Crystal & Symmetry & Theory & Result \\
\hline
BeZnAsI & Pna21 & r2SCAN+rVV10 & net magnetization 0.0 μB/atom \\
ZnH$_{3}$CPO$_{4}$ & R$\bar{3}$ & Boltzmann equation in the hybrid HSE06 & off-diagonal fraction κ$_{OD}$/κ$_{L}$ at room temperature from phonon Boltzmann transport at the HSE06 level 31.32 %; HSE06 Boltzmann-transport lattice thermal conductivity anisotropy (highest/lowest direction) at room temperature 1.31; HSE06 Boltzmann-transport lattice thermal conductivity κ$_{l}$ along the poorest-conducting direction at room temperature 1.80 W m⁻¹ K⁻¹; average phonon broadening relative to mode frequency at room temperature from the BTE with the HSE06 hybrid functional 4.64 %; HSE06 lattice thermal conductivity κ$_{lat}$ at room temperature, averaged over x, y and z 1.98 W m⁻¹ K⁻¹ \\
C$_{2}$H$_{8}$Cl$_{2}$CoN$_{4}$S$_{2}$ & Cc & HSE & calculated lowest direct bandgap 3.79 eV \\
TiMoVO$_{6}$ & P4$_{2}$nm & HSE & calculated energy gap 0.0 eV \\
Fr2TlZrOF5 & I4mm & r²SCAN & minimum Zr–O interatomic distance 1.89 Å; minimum Zr–F interatomic distance 2.07 Å; minimum Tl–O interatomic distance 2.50 Å; minimum Fr–F interatomic distance 3.36 Å \\
Cs3Ac3USe8 & R-3m & r2SCAN+rVV10 & avg. Bader vol. (Cs) 39.8 Å³; avg. Bader vol. (Ac) 26.5 Å³; avg. Bader vol. (U) 21.4 Å³; avg. Bader vol. (Se) 42.0 Å³ \\
delta′-Ti$_{2}$N & - & r²SCAN & calculated energy gap 0.0 eV \\
PbSn$_{3}$Te$_{4}$ & Pm$\bar{3}$m & r2SCAN+rVV10 & B$_{0}$ 46 GPa \\